Pd substituting for Mn in AlB2-type MnB2 (P6/mmm) (1 in 8) was studied in r²SCAN (remark: not the ground state), where its lattice constant a equals 3.002 Å, its lattice constant c equals 3.162 Å, its mean distance from the doped site to its 12 nearest neighbours equals 2.405 Å and its change in volume per atom equals 3.719 %.

NiCu5Al4 (R-3m) was studied in r²SCAN, where its formation energy equals -0.31 eV/atom.